DFT results

| crystal | symmetry | case | method | remark | result |
|---|---|---|---|---|---|
| ZrCuNaSe2S | C2/m, #12 | - | r²SCAN + spin-orbit coupling | - | SOC-induced valence-band spin splitting 0.00 meV; valence-band linear Rashba/Dresselhaus spin-splitting coefficient 0.00 eV Å; conduction band spin-splitting energy 0.00 meV; conduction-band spin-splitting coefficient α 0.00 eV Å |
| Sc2ZrPd intermetallic | P4/mmm, #123 | biaxial ε∥ = +1%, (001) plane | PBEsol | - | volume per atom 20.1 Å^3/atom |
| Sn2Na2Rb2Sb2BrCl | P-3m1, #164 | - | AMSET without the carriers' screening of phonons (r²SCAN's bands fitted to HSE06's, with spin-orbit coupling) | - | electron mobility at 600 K (AMSET) 30 cm2/V·s; n-type PF_max at 600 K calculated with AMSET 26.4 μW/(cm K²); AMSET thermopower at n = 10¹⁹ cm⁻³ and T = 600 K -438 μV K⁻¹; peak n-type ZT at 600 K with an assumed lattice thermal conductivity 0.94; second-best-axis μn at 600 K computed with AMSET 43 cm2/V·s; intrinsic electron–polar-phonon scattering rate at 600 K 137.9 per ps |
| Cd8Te7Se | F-43m, #216 | - | r²SCAN+rVV10 | - | mean coefficient of linear thermal expansion at 100 K 2.2 10⁻⁶/K; mean coefficient of linear thermal expansion at 200 K 4.2 10⁻⁶/K; mean coefficient of linear thermal expansion at room temperature 4.6 10⁻⁶/K; mean coefficient of linear thermal expansion at 400 K 4.8 10⁻⁶/K; mean coefficient of linear thermal expansion at 500 K 4.8 10⁻⁶/K; mean coefficient of linear thermal expansion at 700 K 4.9 10⁻⁶/K |
| ZnPd3O6 (zinc palladium oxide) | Cmmm, #65 | - | r2SCAN | - | shear elastic modulus 54.9 GPa; tensile modulus 151 GPa; Poisson coefficient 0.38; theoretical density 7.28 g/cc; bulk modulus (K) 202 GPa; A^U 6.0 |
| Ba7In3O2 (barium indium oxide) | Cmmm, #65 | - | r2SCAN | metallic, and in good metals electrons carry most of the heat | B/G 1.88; vl 3.19 km/s; sound velocity vT (shear mode) 1.78 km/s; mean sound velocity vm 1.98 km/s; θ_Debye 183 K; κL,min 0.36 W/(m·K) |
| NiRhSn2 intermetallic | P-3m1, #164 | - | r2SCAN | - | D(EF) with spin-orbit interaction 0.44 per eV per atom |
| Mn2RuIr6 intermetallic | P-1, #2 | - | r2SCAN | - | maximum ρλ over the transport axes 18.7 ×10⁻¹⁶ Ω m² |
| barium triselenide (BaSe3) | C2/m, #12 | - | r2SCAN | - | formation energy per atom -1.15 eV atom⁻¹ |
| CrRh9Ir2 intermetallic | P4/mmm, #123 | - | r2SCAN | - | saturation magnetization 0.092 T; spin polarization at the Fermi level 5 % |
| NiCoGaO4 (nickel cobalt gallium oxide) | P4122, #91 | - | r²SCAN+U | - | bulk modulus B 209 GPa |
| BiAl2Se4 (bismuth aluminum selenide) | P4/nnc, #126 | 300 K | r²SCAN+rVV10 | - | percentage ratio of third-order to harmonic forces under classical thermal sampling 17; four-phonon share of heat-carrying phonon scattering in per cent 6; percentage of κ_lat carried by phonon coherences 5 |
| B2AsP | P-4m2 | (100) surface, ending in BP over BAs, from the bulk band edges | r2SCAN | - | surface electron affinity 4.13 eV |
| caesium tetrafluorobromate (CsBrF4) | Immm, #71 | - | r2SCAN | - | peak center of the strongest Raman line 509 cm-1; Raman peak area percent (strongest line) 27; scattering efficiency of the strongest Raman-active phonon 180 ×10⁻⁹ per cm per sr; Raman scattering efficiency integrated over the whole spectrum 660 ×10⁻⁹ per cm per sr; average electronic dielectric constant 2.45 |
| Rb2AcUTe4 (rubidium actinium uranium telluride) | P2/m, #10 | - | r²SCAN+rVV10 | - | valence band effective density of states Nv at room temperature 1e+20 per cm³; E(VB) − E(VB−1) in the spin channel of the valence-band maximum 0.04 eV; energy offset to the valence-band maximum of the other spin channel 1.52 eV |
| LiMoOsAl intermetallic | F-43m, #216 | - | HSE06 | - | lowest ω_opt(Γ) (< 0 if imaginary) 176.7 cm-1 |